Simulation summary

## Sc4FeIn3 (#123)
r²SCAN results
energy above hull: 42 meV/atom
cohesive energy: 3.92 eV/atom
states at Fermi level: 0.55 per eV per atom
unenhanced Sommerfeld coefficient: 10.40 mJ/(mol K²)
density: 5.77 g/cm³

## Cu5As (#67)
r²SCAN results
energy above hull: 51 meV/atom
cohesive energy: 3.67 eV/atom
states at Fermi level: 0.28 per eV per atom
unenhanced Sommerfeld coefficient: 4.02 mJ/(mol K²)
density: 8.81 g/cm³